Computed values

r2SCAN run on Mg3Au7 in C2/m finished: absorptive part of the interband relative permittivity at 3 eV = 6.1, absorptive part of the interband relative permittivity at 5 eV = 4.3
r2SCAN run on trigonal erbium oxyselenide in P-3m1 finished: electron polaron coupling constant α = 1.59, electron polaron binding energy = 83 meV, polaron-renormalized electron effective mass = 0.83 m_0, Fröhlich α (holes) = 1.92, hole-polaron binding energy Eb = 101 meV, hole effective mass including the polaron correction = 1.2 m_0